Computed values

r²SCAN gives Sr4RhGa (space group C2/c) a principal EFG component Vzz at the Rh site of -8.39 ×10²¹ V/m², a principal EFG component Vzz at the Ga site of 6.60 ×10²¹ V/m², a Ga quadrupolar asymmetry parameter ηQ of 0.68, a magnitude of the Ga quadrupole coupling constant of 27.3 MHz and a highest nuclear quadrupole resonance frequency of gallium of 14.7 MHz.